DFT results

r²SCAN+rVV10 predicts that UPo₃ (space group #11) has a total magnetic moment of 0.00 μB per formula unit. r2SCAN gives rhombohedral perovskite cesium tribromogermanate a total magnetic moment per formula unit of 0.00 μB. PBE0 predicts that SrTiF6 (space group R-3m) has a magnetic moment of 0.00 μB per formula unit. PBE+U gives LiFeVF₆ (space group #102) a total magnetic moment of 0.00 μB per formula unit.